With r2SCAN+rVV10, we obtain for YGdCs2S4 (P-3m1) a volume of 28.9 Å³ per atom. With r²SCAN, we obtain for Ag14ZnSn (Amm2) a volume of 17.5 Å³ per atom. With r²SCAN, we obtain for Nb2YO6 (Pnma) a volume of 12.2 Å³ per atom. With rVV10, we obtain for GaFe4Hf3 (R-3m) a volume of 14.8 Å³ per atom. With r²SCAN, we obtain for In2B2PSb3 (R3m) a volume of 23.5 Å³ per atom. Calculations on Cu2TlTe2 (I4/mmm) with r2SCAN+rVV10 yield a volume of 24.3 Å³ per atom. With r²SCAN, we obtain for SrTiO5Te (P-1) a volume of 16.4 Å³ per atom. Calculations on Ru2CuAl3 (Cmmm) with PET-OMat-S (machine-learned potential) yield a volume of 13.4 Å³ per atom.